Computed values

We ran r2SCAN+rVV10 on TbHg(100) on a HoHg(100) substrate, fit 4 and found that its W_sep is 3.02 J m⁻², its minimum interfacial distance is 3.18 Å and its work function of TbHg minus that of HoHg is 0.995 eV.
We ran r2SCAN+rVV10 on La3SbN in P4/mbm and found that its plasma frequency ωp is 3.99 eV, its rms Fermi velocity ⟨v_F²⟩^(1/2) is 4.83 ×10⁵ m/s, its ρ0λ product is 15.7 ×10⁻¹⁶ Ω m², its min. plasma freq. is 3.60 eV, its largest intraband plasma frequency is 4.68 eV and its product of resistivity and electron mean free path along the most favourable axis is 11.6 ×10⁻¹⁶ Ω m².
When Ba3P2F4 in C222 is calculated with r²SCAN, the atomic volume is 23.5 A^3/atom.
When Ca6Sb2AsP in P21/c is calculated with r2SCAN+rVV10, the shear elastic modulus is 21.3 GPa, the Young's modulus (Y) is 54.5 GPa, the Poisson's ratio ν is 0.28, the mass density is 3.16 g/cc, the bulk modulus is 41.0 GPa and the elastic anisotropy index Aᵁ is 0.16.